[RPA+ on HSE06's orbitals] Al2O3, Mo migration by the interstitial mechanism, corundum, charge +3, unpaired electrons: 3 (remark: 1 of the search's elastic bands or relaxations gave no result, which could hide a lower path; this method missed its lab check): migration energy Em parallel to [0 0 1] = 3.86 eV
[r2SCAN] Ge₅C (space group P2₁), +3% [010] uniaxial strain: cell length a = 5.578 Å, b-axis length = 6.310 Å, c-axis length = 5.897 Å, density = 6.004 g/cm^3, average nearest-neighbor distance ⟨dNN⟩ = 2.190 Å, smallest first-neighbour distance of carbon = 2.037 Å
[r2SCAN] TiTa₆W₅ (space group Immm): second-order elastic constant C11 = 350 GPa, second-order elastic constant C12 = 181 GPa, second-order elastic constant C13 = 191 GPa, second-order elastic constant C22 = 358 GPa, second-order elastic constant C23 = 171 GPa, second-order elastic constant C33 = 351 GPa
[r2SCAN] Ag₅Sb₄ (space group I4/mmm): DOS at EF with SOC = 0.31 per eV per atom